DFT results

Formula & Symmetry & Case & Method & ΔE_ads of Cl* (DFT, BEEF-vdW) [eV] \\
\hline
PdTi4Te8 & P-3m1 & (02-21) surface & BEEF-vdW, on RPBE's structures & -1.34 \\